Computed values

At the r²SCAN level, tetragonal Pt2Th in No. 139 shows a spectral width of the indefinite-permittivity range of 0.00 eV and a mean imaginary dielectric constant ε₂ due to interband transitions at wavelengths of 800 to 2500 nm of 5.9. According to r²SCAN, BaSr2Zn6 in P6/mmm has a spectral width of the indefinite-permittivity range of 0.00 eV and a mean imaginary dielectric constant ε₂ due to interband transitions at wavelengths of 800 to 2500 nm of 25. According to r²SCAN, hexagonal CuNi3Sc2 in No. 194 has a spectral width of the indefinite-permittivity range of 0.00 eV and a mean imaginary dielectric constant ε₂ due to interband transitions at wavelengths of 800 to 2500 nm of 55. At the r²SCAN level, hexagonal Al3Ca3NiSn2 in No. 189 shows a spectral width of the indefinite-permittivity range of 0.00 eV and a mean imaginary dielectric constant ε₂ due to interband transitions at wavelengths of 800 to 2500 nm of 28. At the r²SCAN level, trigonal IrNiSn2 in No. 164 shows a spectral width of the indefinite-permittivity range of 0.00 eV and a mean imaginary dielectric constant ε₂ due to interband transitions at wavelengths of 800 to 2500 nm of 19. According to r²SCAN, tetragonal Al8BaPd4 in No. 139 has a spectral width of the indefinite-permittivity range of 0.00 eV and a mean imaginary dielectric constant ε₂ due to interband transitions at wavelengths of 800 to 2500 nm of 36. At the r²SCAN level, tetragonal Cu2Ga2La in No. 129 shows a spectral width of the indefinite-permittivity range of 0.00 eV and a mean imaginary dielectric constant ε₂ due to interband transitions at wavelengths of 800 to 2500 nm of 34. At the r²SCAN+rVV10 level, orthorhombic Ca2Cu2Sr in No. 36 shows a spectral width of the indefinite-permittivity range of 0.00 eV and a mean imaginary dielectric constant ε₂ due to interband transitions at wavelengths of 800 to 2500 nm of 38. At the r²SCAN level, orthorhombic Al2HfSc in No. 65 shows a spectral width of the indefinite-permittivity range of 0.00 eV and a mean imaginary dielectric constant ε₂ due to interband transitions at wavelengths of 800 to 2500 nm of 31. According to r²SCAN+rVV10, orthorhombic La3S2Se in No. 71 has a spectral width of the indefinite-permittivity range of 0.00 eV and a mean imaginary dielectric constant ε₂ due to interband transitions at wavelengths of 800 to 2500 nm of 4.8. At the r²SCAN level, hexagonal NiPt2Y3Zn3 in No. 189 shows a spectral width of the indefinite-permittivity range of 0.00 eV and a mean imaginary dielectric constant ε₂ due to interband transitions at wavelengths of 800 to 2500 nm of 43. At the r²SCAN level, ScZn2Ga in Cmcm shows a spectral width of the indefinite-permittivity range of 0.00 eV and a mean imaginary dielectric constant ε₂ due to interband transitions at wavelengths of 800 to 2500 nm of 41.